[r²SCAN] Nb4SnC2S (P-6m2, #187): unit cell volume (Z = 1) = 119.0 Å³, volume per atom = 14.88 Å³
[GGA-PBE] In2Al2As3P (P1): unit cell volume = 409.2 Å³, number of formula units Z = 2, volume per atom = 25.57 Å³
[GGA-PBEsol] cubic SrRuO3 (Pm-3m, #221) (remark: doubtful): conventional cell volume = 59.66 Å³, number of formula units Z = 1
[PET-MAD-S 1.6 (machine-learned potential)] zinc-blende BePo (F-43m, #216): volume of the unit cell (8 atoms) = 200.3 Å³
[HSE06+D3] B2 RuGa: unit cell volume (Z = 1) = 25.86 Å³
[r2SCAN+D4] HP2O2F3 (P1, #1): cell volume V = 111.8 Å³, number of formula units Z = 1, volume per atom = 13.98 Å³
[GGA-PBEsol] Ga7P2As5 (R3m): unit cell volume (hexagonal axes) = 919.9 Å³, number of formula units Z = 3
[r²SCAN] SnPb3CGe3 (P3m1): volume of the conventional unit cell = 220.3 Å³, number of atoms in the cell = 8
[r2SCAN+SOC] Ru2CuAl6 (P-3m1, #164): volume of the unit cell (Z = 1) = 146.9 Å³
[r2SCANh] CaCdO2 (P63/mmc, #194): cell volume V = 106.3 Å³, number of formula units Z = 2
[r2SCAN-L] Zr3Ir2Si4 (C2/m, #12): conventional cell volume = 297.9 Å³, number of formula units Z = 2
[PET-OMat-S (machine-learned potential)] Hf2ScRh2In3 (Ama2, #40): cell volume V (Z = 4) = 638.8 Å³, volume per atom = 19.96 Å³
[r²SCAN] LaRh6Ge4 (P-6m2, #187): cell volume (Z = 1) = 173.1 Å³, volume per atom = 15.74 Å³
[PET-OMAD-S+D3(BJ) (machine-learned potential)] Cs2PtH4 (P42/mnm, #136): unit cell volume (14 atoms) = 297.0 Å³
[rigid-ion Morse (force field)] Zr3SnO8 (I-42m): unit cell volume (Z = 2) = 265.6 Å³
[LDA+U] ZrTi3O8 (C222): unit cell volume = 289.5 Å³, number of formula units Z = 2
[GGA-PBE] La2Ir3Si3 (I-4m2, #119): cell volume = 617.3 Å³, number of atoms in the cell = 32
[r²SCAN] Ti2Sn (P63/mmc, #194): volume of the unit cell = 108.9 Å³, number of formula units Z = 2
[HSE03] BaAlGeF (P4/nmm, #129): volume of the conventional unit cell = 177.8 Å³, number of formula units Z = 2
[r²SCAN] TaWB8 (R3m): volume of the conventional unit cell (hexagonal axes, Z = 3) = 246.9 Å³, volume per atom = 8.230 Å³
[r2SCAN+U] Na4Fe3SbO8 (P43212, #96): unit cell volume (64 atoms) = 709.8 Å³
[DFT-LDA] CuO2 (Cmcm, #63): volume of the conventional unit cell = 105.0 Å³, number of formula units Z = 4, volume per atom = 8.747 Å³
[MACE-MPA-0 (machine-learned potential)] ZrReSi (P-62m, #189): volume of the unit cell = 146.1 Å³, number of formula units Z = 3
[PET-MAD-S 1.6 (machine-learned potential)] Ra4As3PH4 (R3m, #160): unit cell volume (hexagonal axes) = 982.2 Å³, number of formula units Z = 3